DFT results

monoclinic CrTeSe4 (C2/m) by r2SCAN+rVV10 => work function of the layer 5.64 eV, net magnetisation M of the isolated layer 2.1 μB per formula unit, vertical distance between the top and bottom atoms of a layer 3.10 angstrom, interlayer spacing in the crystal 5.94 angstrom, minimum interlayer atom–atom distance 3.51 angstrom